r²SCAN+rVV10 run on TaRu(110)/Mg3BN3(10-12) finished: closest atomic contact across the interface = 1.97 Å, interfacial dipole shift = 2.38 eV
r²SCAN+rVV10 run on ZrSi2(010)/BaS(100) finished: closest atomic contact across the interface = 2.69 Å
r²SCAN+rVV10 run on Ag2F(10-10)/SnF4(001) finished: closest atomic contact across the interface = 2.34 Å, interfacial dipole shift = -1.93 eV
r²SCAN+rVV10 run on Ag(111)/TbPO4(110) finished: closest atomic contact across the interface = 2.40 Å, interfacial dipole shift = 0.183 eV
r²SCAN+rVV10 run on TiGa3(112)/orthorhombic BiVO4(010) finished: closest atomic contact across the interface = 1.95 Å, interfacial dipole shift = -0.72 eV
r²SCAN+rVV10 run on P-6m2 NbN(10-12) on I-4 ZnAl2Te4(100) finished: closest atomic contact across the interface = 2.66 Å, interfacial dipole shift = -1.28 eV
r²SCAN+rVV10 run on CuCl(110)/Bi2SiO5(100), lattice match 2 finished: closest atomic contact across the interface = 1.94 Å, interfacial dipole shift = 0.260 eV
r²SCAN+rVV10 run on Pm-3m LaZn(110) on P4mm PbTiO3(100) finished: closest atomic contact across the interface = 2.42 Å, interfacial dipole shift = -0.394 eV
r²SCAN+rVV10 run on Cd(0001)/YScO3(100) finished: closest atomic contact across the interface = 2.39 Å, interfacial dipole shift = 0.60 eV
r²SCAN+rVV10 run on I41md NbP(001) on I4/mcm W5Si3(100), fit 3 finished: closest atomic contact across the interface = 2.39 Å
r²SCAN+rVV10 run on Fm-3m ThN(100) on P-43m Cu3NbSe4(100) finished: closest atomic contact across the interface = 1.90 Å
r²SCAN+rVV10 run on TbMg(111)/SnSe(100) [Pnma] finished: closest atomic contact across the interface = 2.76 Å, interfacial dipole shift = -1.06 eV
r²SCAN+rVV10 run on P4/mmm TiAl(110) on I41/amd ZrSiO4(100) finished: closest atomic contact across the interface = 1.85 Å, interfacial dipole shift = 0.17 eV
r²SCAN+rVV10 run on Pnma PtSi(101) on P63mc MgTe(11-20) finished: closest atomic contact across the interface = 2.61 Å, interfacial dipole shift = 0.24 eV
r²SCAN+rVV10 run on Fd-3m LaRh2(110) on F-43m NbRuSb(110) finished: closest atomic contact across the interface = 2.48 Å, interfacial dipole shift = -0.30 eV
r²SCAN+rVV10 run on Fm-3m TiN(100) on C2/m BiSe2(100) finished: closest atomic contact across the interface = 2.45 Å
r²SCAN+rVV10 run on GaAs(100)/GaP(100), lattice match 2 finished: minimum atom–atom separation across the interface = 2.35 Å
r²SCAN+rVV10 run on Ti6O(10-10)/RhF3(01-12) finished: closest atomic contact across the interface = 1.89 Å, interfacial dipole shift = -3.50 eV
r²SCAN+rVV10 run on Ru5Si3(010)/MgTiO3(01-12) finished: closest atomic contact across the interface = 2.06 Å, interfacial dipole shift = 0.307 eV
r²SCAN+rVV10 run on LuPd(111)/CaTiSiO5(100) finished: closest atomic contact across the interface = 2.10 Å, interfacial dipole shift = -0.97 eV
r²SCAN+rVV10 run on AlF3(0001)/Nb2O5(100) finished: closest atomic contact across the interface = 1.85 Å
r²SCAN+rVV10 run on Fm-3m LiF(100) on P-43m Cu3TaSe4(100) finished: closest atomic contact across the interface = 1.93 Å
r²SCAN+rVV10 run on I-42d SiO2(110) on Pmc21 AlInN2(010) [wurtzite (10-10)] finished: closest atomic contact across the interface = 1.70 Å
r²SCAN+rVV10 run on Pd3B(001)/GaP(110) finished: closest atomic contact across the interface = 2.29 Å, interfacial dipole shift = 0.02 eV